ordered ZnSiSb0.5As1.5 (C2, monoclinic), vacancy on the Zn sublattice (V_Zn), in the growth that favours it most by r2SCAN with HSE06 band edges → formation energy with Fermi level in mid gap 1.32 eV
HfAlC2 (P4/mmm), -2.4% uniaxial strain along [001] by r2SCAN → mean transverse strain 0.553 %
Ca2ZnSbN (P4/mmm, tetragonal), p-type transport by HSE06 + SOC → Seebeck coefficient at 300 K (doping 1e+18 per cm³) 15 μV/K, Seebeck coefficient at 300 K (doping 1e+19 per cm³) 15 μV/K, Seebeck coefficient at 300 K (doping 1e+20 per cm³) 16 μV/K, Seebeck coefficient at 300 K (doping 1e+21 per cm³) 17 μV/K
theta-iron carbide, (011) facet by r2SCAN → work function 3.95 eV
ThNBr (P4/nmm), N on Br's site by r2SCAN+rVV10 with HSE06 band edges (remark: further charges may be stable) → zero phonon line (hole capture at charge -2) 2.08 eV, relaxation energy (hole capture at charge -2) 0.87 eV, mean phonon energy (hole capture at charge -2) 44 meV, lower bound on the Huang Rhys factor (hole capture at charge -2) 19.6, classical barrier to nonradiative capture (hole capture at charge -2) 0.42 eV, emission peak if radiative (hole capture at charge -2) 1.21 eV
Eu2(C2O4)(HPO3)2·4H2O (P-1, triclinic) by r2SCAN → elastic constant (C44) 16.3 GPa, elastic constant (C55) 15.2 GPa, elastic constant (C66) 24.4 GPa, elastic constant (C14) -1.8 GPa, elastic constant (C15) 7.1 GPa, elastic constant (C16) -7.6 GPa
amorphous 24.2Al2O3·42.2HfO2·33.5TiO2 by r2SCAN+rVV10 (remark: a learned potential made the glass) → density 5.865 g/cm³, Young's modulus 140.736 GPa, mean coordination of the cations 5.530, mean bond length 1.967 Å, formation energy -3.415 eV/atom
Nb2Mn3Fe (P63/mmc) by r2SCAN → nearest neighbours (Mn–Mn) 2.41 Å, nearest neighbours (Mn–Fe) 2.46 Å, nearest neighbours (Nb–Mn) 2.86 Å
chalcopyrite zinc tin arsenide, -2.4% uniaxial strain along [001] by r2SCAN → lowest optical phonon at the zone centre (negative if imaginary) 64.94 cm⁻¹
YFeRuP2 (I-4m2) by r2SCAN → field gradient Vzz (Y) -3.50 ×10²¹ V/m², field gradient's asymmetry (Y) 0.00, field gradient Vzz (Fe) -1.87 ×10²¹ V/m², field gradient's asymmetry (Fe) 0.00, field gradient Vzz (Ru) 1.17 ×10²¹ V/m², field gradient's asymmetry (Ru) 0.00
Y3RhIr2 (P4/mmm, tetragonal) by r2SCAN → states at the Fermi level 0.30 per eV per atom
Sc(Se2O6)(SeO3) (Cc) by r2SCAN → field gradient Vzz (Sc) 1.66 ×10²¹ V/m², field gradient's asymmetry (Sc) 0.54, quadrupole coupling size (Sc) 8.82 MHz, highest NQR line (Sc) 1.83 MHz
YGeSe (P4/nmm, tetragonal) by r2SCAN (remark: metallic, and in good metals electrons carry most of the heat) → bulk over shear modulus 1.62, longitudinal sound speed 4.89 km/s, transverse sound speed 2.84 km/s, mean sound speed 3.15 km/s, Debye temperature 332 K, minimum lattice thermal conductivity 0.74 W/(m K)
Eu4MgIn3 (R-3m, rhombohedral) by PBEsol → density 6.974 g/cm³, mean distance to the nearest neighbour 3.315 Å, lattice constant a 5.478 Å, lattice constant c 26.85 Å, mean distance from the Eu site to its first shell of neighbours 3.487 Å
ordered In0.2Al0.8As0.2Sb0.8 (R3m, rhombohedral) by PBEsol → lowest optical phonon at the zone centre (negative if imaginary) 33.17 cm⁻¹
MnRhCuSn (F-43m, cubic) by r2SCAN → log moment slope with log volume 0.39, hydrostatic bulk modulus 146 GPa
TaFeB (P-62m, hexagonal), (11-21) facet, outermost layer 2 B, subsurface 2 Ta by r2SCAN → work function 4.56 eV
Si5C3Ge2 (I-4m2, tetragonal), -0.8% biaxial strain in the (001) plane by PET-OMAD-S (machine-learned potential) → lowest optical phonon at the zone centre (negative if imaginary) 73.51 cm⁻¹
Mg2Ga2O5 (Imma, orthorhombic), no spin by r2SCAN → volume 10.1 Å³ per atom
Mg2Ag7Ga3 (P-3m1, trigonal) by r2SCAN → shear modulus 17 GPa, Young's modulus 47 GPa
Nb2Mo2CN2 (Imm2, orthorhombic) by PBEsol (remark: without LO-TO splitting) → highest zone-center phonon 675 cm⁻¹
V2TiSi2C5 (P3m1, trigonal) by PET-OMat-S (machine-learned potential) (remark: without LO-TO splitting) → highest zone-center phonon 789 cm⁻¹
ordered Ga0.5Al0.5Se0.5S0.5 (P3m1, trigonal) by TPSSh → computed band gap 2.17 eV
CH2N6O2 (P-1) by r2SCAN+rVV10 → bulk over shear modulus 2.09, longitudinal sound speed 3.74 km/s, transverse sound speed 2.02 km/s, mean sound speed 2.26 km/s, Debye temperature 305 K, minimum lattice thermal conductivity 0.89 W/(m K)